{"compound": "FrMgBr₃", "space_group": "P6₃/mmc", "method": "r2SCAN+rVV10", "mean Bader charge on francium atoms [e]": 0.87, "mean Bader charge on magnesium atoms [e]": 1.71, "mean Bader charge on bromine atoms [e]": -0.86}
{"compound": "CsTl₂BS₃", "space_group": "P2₁/m", "method": "r2SCAN+rVV10", "mean Bader charge on cesium atoms [e]": 0.81, "mean Bader charge on thallium atoms [e]": 0.55, "mean Bader charge on boron atoms [e]": 1.73, "mean Bader charge on sulfur atoms [e]": -1.21}
{"compound": "Co₃Rh₃Pt₂", "space_group": "Pmmm", "method": "DFT (r2SCAN)", "mean Bader charge on cobalt atoms [e]": 0.51, "mean Bader charge on rhodium atoms [e]": -0.10, "mean Bader charge on platinum atoms [e]": -0.62}
{"compound": "CaNiP2O7", "space_group": "P-1", "method": "r2SCAN+U", "mean Bader charge on calcium atoms [e]": 1.68, "mean Bader charge on nickel atoms [e]": 1.44, "mean Bader charge on phosphorus atoms [e]": 3.88, "mean Bader charge on oxygen atoms [e]": -1.55}
{"compound": "AcAu₃Si", "space_group": "I4mm", "method": "DFT (r2SCAN)", "mean Bader charge on actinium atoms [e]": 1.90, "mean Bader charge on gold atoms [e]": -0.86, "mean Bader charge on silicon atoms [e]": 0.67}
{"compound": "K₄PbF₆", "space_group": "R3̄c", "method": "DFT (r2SCAN)", "mean Bader charge on potassium atoms [e]": 0.89, "mean Bader charge on lead atoms [e]": 1.51, "mean Bader charge on fluorine atoms [e]": -0.84}
{"compound": "Y₄Pd₂Zn", "space_group": "R3̄m", "method": "DFT (r2SCAN)", "mean Bader charge on yttrium atoms [e]": 1.51, "mean Bader charge on palladium atoms [e]": -2.40, "mean Bader charge on zinc atoms [e]": -1.23}
{"compound": "SrGa₃Al₄", "space_group": "P4/mmm", "method": "DFT (r2SCAN)", "mean Bader charge on strontium atoms [e]": 1.36, "mean Bader charge on gallium atoms [e]": -1.75, "mean Bader charge on aluminum atoms [e]": 0.97}
{"compound": "ZrTiAl", "space_group": "P63/mmc", "method": "DFT (r2SCAN)", "mean Bader charge on zirconium atoms [e]": 0.71, "mean Bader charge on titanium atoms [e]": 0.63, "mean Bader charge on aluminum atoms [e]": -1.34}
{"compound": "Ni₂CuB₂", "space_group": "P4/mbm", "method": "DFT (r2SCAN)", "mean Bader charge on nickel atoms [e]": 0.17, "mean Bader charge on copper atoms [e]": 0.19, "mean Bader charge on boron atoms [e]": -0.26}
{"compound": "LaPdCu₂", "space_group": "Cmcm", "method": "DFT (r2SCAN)", "mean Bader charge on lanthanum atoms [e]": 1.50, "mean Bader charge on palladium atoms [e]": -0.85, "mean Bader charge on copper atoms [e]": -0.33}
{"compound": "C₆H₁₀Cl₄CuN₈", "space_group": "P2₁/c", "method": "r2SCAN+rVV10", "mean Bader charge on copper atoms [e]": 1.08, "mean Bader charge on carbon atoms [e]": 0.52, "mean Bader charge on nitrogen atoms [e]": -0.45, "mean Bader charge on hydrogen atoms [e]": 0.13, "mean Bader charge on chlorine atoms [e]": -0.46}